Calculated properties

- hexagonal KLiS (11$\bar{2}$0) [P6$_3$/mmc], slab thickness = 10.4 Å: BEEF-vdW surface ionization energy 4.50 eV
- orthorhombic BaSeO$_4$ (1 0 0) [Pnma], O termination above Ba, from the bulk band edges: HSE06 surface ionization energy 7.11 eV
- orthorhombic CsLa$_2$CuSe$_4$ (0 0 1) [Cmcm], Se termination above La, from the bulk band edges: HSE06 surface ionization energy 5.50 eV
- orthorhombic KCdF3 [Pnma], (001) surface, ending in 2 F over F, from the bulk band edges: r2SCAN surface ionization energy 7.40 eV
- tetragonal Sr$_2$CuGaO$_3$S (1 0 0) [P4/nmm], slab thickness = 7.7 Å: r2SCAN+D4 surface ionization energy 3.37 eV
- orthorhombic Cu$_2$SiSSe$_2$ (1 0 0) [Cmc2$_1$], slab thickness = 11.4 Å: HSE06 surface ionization energy 5.72 eV
- rhombohedral Sc$_3$VO$_6$ (10$\bar{1}$1) [R$\bar{3}$], half a layer of V termination above O, from the bulk band edges: r2SCAN+U surface ionization energy 4.59 eV
- triclinic Ba$_8$Al$_{10}$O$_5$(BO$_3$)$_{12}$ (0 1 0) [P$\bar{1}$], half a layer of Ba$_2$O$_2$ termination above half a layer of Ba$_2$O$_2$ and B, from the bulk band edges: r2SCAN surface ionization energy 4.78 eV
- orthorhombic ordered Cd$_{0.8}$Zn$_{0.2}$S$_{0.8}$Se$_{0.2}$ (0 1 0) [Imm2], slab thickness = 8.1 Å: r2SCAN+D3(BJ) surface ionization energy 6.04 eV
- rock-salt SnTe (11$\bar{2}$0), slab thickness = 17.8 Å: vdW-DF2 surface ionization energy 4.74 eV
- orthorhombic Na$_2$BaSi$_4$ (0 1 0) [Ima2]: r2SCAN surface ionization energy 2.98 eV
- monoclinic Mn$_5$O$_8$ (1 0 0) [C2/m]: r2SCAN surface ionization energy 4.36 eV